{"compound": "CoSe2", "space_group": "C2/m", "method": "DFT-r2SCAN", "B0 [GPa]": 98}
{"compound": "amorphous Al–Hf–Nb–O (13.6 at.% Al, 10.5 at.% Hf, 9.8 at.% Nb and 66 at.% O)", "method": "r2SCAN+rVV10", "remark": "a learned potential made the glass", "harmonic specific heat at 100 K [J g⁻¹ K⁻¹]": 0.155, "harmonic specific heat at 150 K [J g⁻¹ K⁻¹]": 0.244, "harmonic specific heat at 200 K [J g⁻¹ K⁻¹]": 0.318, "harmonic specific heat at 250 K [J g⁻¹ K⁻¹]": 0.375, "harmonic specific heat at 300 K [J g⁻¹ K⁻¹]": 0.419, "harmonic specific heat at 400 K [J g⁻¹ K⁻¹]": 0.478}
{"compound": "Cl4I2Rb2Se", "space_group": "I4/m", "system": "hydrogen at an interstitial site (H(i)), in the growth that favours it most", "method": "r2SCAN+rVV10 with HSE06 band edges", "E_f(q = +1, EF = E_VBM) [eV]": 0.07, "E_f(q = 0, EF = E_VBM) [eV]": 1.01, "E_f(q = -1, EF = E_VBM) [eV]": 2.62}
{"compound": "CeHf3O8", "space_group": "P1", "system": "Hf 4f core level, reference: hafnium, in space group 194", "method": "DFT-r2SCAN", "binding energy relative to the valence band maximum [eV]": 14.28, "core-level binding energy shift [eV]": 0.08, "initial-state shift [eV]": -1.72, "screening correction to the initial-state core-level shift [eV]": 1.80}
{"compound": "Zn2In2S5", "space_group": "P63mc", "method": "r2SCAN + spin-orbit coupling", "remark": "The undoped crystal's own electrons and holes change the coefficient by 10 μV/K or more up to 10¹⁹ per cm³ at 600 K and up to 10¹⁹ at 900 K, and the second set's often at heavier doping and lower temperature too. Those values, of which some even have their sign reversed, hang on the gap, and on giving electrons and holes the same relaxation time. r2SCAN usually makes a gap too narrow. HSE06 gives these bands a gap of 0.85 eV", "electrical conductivity per relaxation time σ/τ of the undoped material at 300 K [×10¹⁸ per Ω m s]": 0.0012, "electrical conductivity per relaxation time σ/τ of the undoped material at 600 K [×10¹⁸ per Ω m s]": 0.11, "electrical conductivity per relaxation time σ/τ of the undoped material at 900 K [×10¹⁸ per Ω m s]": 0.60}
{"compound": "Ga14InMg", "space_group": "Amm2", "method": "DFT-r2SCAN", "5s-projected local density of states at the Fermi level per eV per indium atom": 0.11, "5p-projected local density of states at the Fermi level per eV per indium atom": 0.27, "4s-projected local density of states at the Fermi level per eV per gallium atom": 0.11, "4p-projected local density of states at the Fermi level per eV per gallium atom": 0.29}
{"compound": "BiInNi2Zr2", "space_group": "I-42d", "method": "DFT-r2SCAN", "theoretical band gap [eV]": 0.54}
{"compound": "CsAlSi3As4", "space_group": "P2", "method": "DFT-r2SCAN", "shear modulus μ [GPa]": 19, "Young's modulus (Y) [GPa]": 47}